DFT results

At the r2SCAN+rVV10 level, Bi2O2S (100) (space group Pnnm) (d_slab = 5.7 Å) shows a surface energy of 0.79 J/m2.